With DFT-r2SCAN, we obtain for InGaAl3N5 (Imm2) a frequency of the lowest Γ-point optical mode (negative values denote imaginary frequencies) of 109.4 cm^-1, a direction-averaged CLTE at 300 K of 2.984 ppm/°C, an overall Grueneisen parameter (T = 300 K) of 0.728, a heat capacity Cp at 300 K of 164.9 J/(mol K) and a S_298.15 of 141.5 J/(mol K).
With DFT-r2SCAN, we obtain for MgZrIrAl (F-43m) a frequency of the lowest Γ-point optical mode (negative values denote imaginary frequencies) of 150.9 cm^-1, a direction-averaged CLTE at 300 K of 9.042 ppm/°C, an overall Grueneisen parameter (T = 300 K) of 1.817, a heat capacity Cp at 300 K of 91.48 J/(mol K) and a S_298.15 of 113.32 J/(mol K).
With DFT-PBEsol, we obtain for BaSiS3 (C2/m) a frequency of the lowest Γ-point optical mode (negative values denote imaginary frequencies) of 56.41 cm^-1, a mean high-frequency relative permittivity of 5.315, a direction-averaged CLTE at 300 K of 20.74 ppm/°C, an overall Grueneisen parameter (T = 300 K) of 1.342, a heat capacity Cp at 300 K of 111.75 J/(mol K) and a S_298.15 of 162.35 J/(mol K).
Calculations on MgLuNO (P4/mmm) with DFT-r2SCAN yield a frequency of the lowest Γ-point optical mode (negative values denote imaginary frequencies) of 110.9 cm^-1, a direction-averaged CLTE at 300 K of 13.13 ppm/°C, a CTE perpendicular to c at 300 K of 19.28 ppm/°C, an αc at 300 K of 0.839 ppm/°C, an overall Grueneisen parameter (T = 300 K) of 2.380 and a heat capacity Cp at 300 K of 83.40 J/(mol K).
With PET-OMAD-S (machine-learned potential), we obtain for GaAs2 (Pa-3) a frequency of the lowest Γ-point optical mode (negative values denote imaginary frequencies) of 68.95 cm^-1, a direction-averaged CLTE at 300 K of 14.83 ppm/°C, an overall Grueneisen parameter (T = 300 K) of 1.492, a heat capacity Cp at 300 K of 73.17 J/(mol K) and a S_298.15 of 113.76 J/(mol K).
Calculations on MgAg2SiS4 (I-42m) with DFT-r2SCAN yield a frequency of the lowest Γ-point optical mode (negative values denote imaginary frequencies) of 49.42 cm^-1, a direction-averaged CLTE at 300 K of 5.087 ppm/°C, an overall Grueneisen parameter (T = 300 K) of 0.583, a heat capacity Cp at 300 K of 176.72 J/(mol K) and a S_298.15 of 258.48 J/(mol K).
Calculations on In2SSe2 (Imm2) with DFT-r2SCAN yield a frequency of the lowest Γ-point optical mode (negative values denote imaginary frequencies) of 55.60 cm^-1, a direction-averaged CLTE at 300 K of 10.18 ppm/°C, an overall Grueneisen parameter (T = 300 K) of 0.520, a heat capacity Cp at 300 K of 118.40 J/(mol K) and a S_298.15 of 196.60 J/(mol K).
With PET-OMAD-S (machine-learned potential), we obtain for InAl5N6 (R3) a frequency of the lowest Γ-point optical mode (negative values denote imaginary frequencies) of 155.1 cm^-1, a direction-averaged CLTE at 300 K of 3.345 ppm/°C, an overall Grueneisen parameter (T = 300 K) of 0.767, a heat capacity Cp at 300 K of 195.1 J/(mol K) and a S_298.15 of 150.4 J/(mol K).